Task: estimate the r2SCAN+DMFT at 600 K with no U on the anions and a fixed double counting, paramagnetic, from the conductivity under 0.5 eV result for Fe2Al2SiTe2 (space group P-3m1) (double counting: fixed, bands: r2scan, kelvin: 600, wavelength: 5000).
Answer: plasma energy of the conductivity under 0.5 eV by DMFT 2.70 eV

Q: What does r2SCAN+DMFT at 600 K with a fixed double counting, paramagnetic, from the conductivity under 0.5 eV give for L10-ordered MnGa (double counting: fixed, kelvin: 600, wavelength: 300)?
A: The plasma energy of the conductivity under 0.5 eV by DMFT is 3.58 eV.

Q: What does r2SCAN+DMFT at 600 K with no U on the anions, paramagnetic, from the conductivity under 0.5 eV give for NiVO3 (space group P-1) (double counting: following, bands: r2scan, kelvin: 600, wavelength: 633) (remark: as a metal, which may be false)?
A: The plasma energy of the conductivity under 0.5 eV by DMFT is 1.45 eV.